Calculated properties

Ni$_{2}$VGa in I4/mmm by DFT-r2SCAN -> unit cell volume 95.44 Å³, number of atoms in the cell 8
chalcopyrite MgSiP2 in I-42d by r2SCAN+rVV10 -> unit cell volume (Z = 4) 331.7 Å³
Na2Ga2Se3Te in P3m1 by rev-vdW-DF2 -> cell volume V 454.3 Å³, number of atoms in the cell 16
VNbC$_{2}$ in P4/mmm by SevenNet-0 (machine-learned potential) -> unit-cell volume (Z = 1) 41.18 Å³